Simulation summary

At the r2SCAN+U+rVV10 level, MnFe2Br8 (C2/m, no. 12) shows an energy of formation of -0.78 eV/atom.

According to DFT-r2SCAN, ScZr2Cu (P4mm) has an energy of formation of -0.09 eV/atom.

At the DFT-r2SCAN level, MnFe5Al4 (Pmm2, no. 25) shows an energy of formation of -0.17 eV/atom.

At the DFT-r2SCAN level, Ba9Pb16Zr8O25Se2S14 (I4/mmm, no. 139) shows an energy of formation of -2.30 eV/atom.